formula	space group	functional	result
Cu3Au-type HfIr3	-	r2SCAN+rVV10	volume of the unit cell (4 atoms) 60.94 Å³
monoclinic CoPdBr4	C2/c, monoclinic	r2SCAN+U+rVV10	unit cell volume 624.0 Å³; number of formula units Z 4